1. TiAl12 in Im-3: DFT-r2SCAN principal EFG component V_zz at the Ti site 0.00 ×10²¹ V/m², principal EFG component V_zz at the Al site -1.71 ×10²¹ V/m², asymmetry parameter η of the Al EFG tensor 0.47, Al quadrupolar coupling constant C_Q (absolute value) 6.07 MHz, highest pure quadrupole resonance frequency of aluminum 1.75 MHz
2. Sr(111) on ScN(001) (rock salt structure): r2SCAN+rVV10 (remark: this method failed its lab check) separation work 0.65 J/m2, work of adhesion (capped at twice the metal surface energy) 0.65 J/m2, angle of contact 59 deg
3. InVO4 (indium vanadate) in F-43m: DFT-r2SCAN lowest optical-branch frequency at the BZ center (negative for an imaginary mode) -56.04 cm-1
4. Na5AgS3 in C2/c: DFT-r2SCAN formation energy relative to the convex hull 36 meV per atom, cohesion energy 2.97 eV per atom, ρ 2.66 g/cm^3
5. Na4Ce3MnSe8 in R-3m: r2SCAN+rVV10 μ_0M_s 0.20 T, spin polarization of the density of states at the Fermi level 100 %
6. Ba3Sr3As4P2 in P-62m: r2SCAN+rVV10 and r2SCAN (remark: signs depend on the cell's orientation) piezoelectric matrix element d11 (strain-charge form) -1.4 pC/N
7. AmZrO3 in Pnma: DFT-r2SCAN valence-band separation E_v1 − E_v2 within the VBM spin channel 0.00 eV
8. La6MgGe2Se14 in P3: r2SCAN+rVV10 shifted to the HSE06 gap calculated absorption threshold measured from the band-gap energy 0.50 eV, photon energy hν at the 10 per micron onset of direct absorption 2.94 eV, α_dir(589 nm) 0.00 per μm, limiting efficiency of a 0.5-micrometre-thick solar cell based on the direct absorption spectrum 7.6 %
9. MnFe3Co3 in Fmm2, substitutional chromium on the manganese site, 25% Cr: DFT-PBEsol (remark: doubtful) density of states within about 0.4 eV of the Fermi energy 1.143 states/eV per atom, spin polarization around the Fermi energy -28.43 %, net μ_spin per cell 53.09 μB, largest local spin magnetic moment μ_spin 2.552 μB
10. PdCoO2 (0001) [R-3m] grown on TiW (111) [Fd-3m] [bcc (111)]: r2SCAN+rVV10 ideal work of separation (W_sep) 6.60 J/m2, d_min (film–substrate) 1.88 Å, work function of PdCoO2 minus that of TiW 4.43 eV
11. Pb2Mo(PO4)(P2O7) in P2_1/c: r2SCAN+U calculated E_gap 3.95 eV
12. Ba2Mg2Sb3 in C2/m: r2SCAN and r2SCAN+rVV10 static dielectric constant κ 16.2